Task: estimate the r²SCAN result for Ca3Pt7Cu2 (R-3m).
Answer: unscreened Drude plasma energy 3.43 eV, minimum unscreened plasma energy over polarizations 2.60 eV, plasmonic figure of merit −ε′/ε″ at 633 nm 0.36, absorptance averaged over the solar spectrum in the opaque limit 38 %, light transmittance τv of a 10 nm layer 23 % and width of the energy range where the principal components of Re ε differ in sign 0.00 eV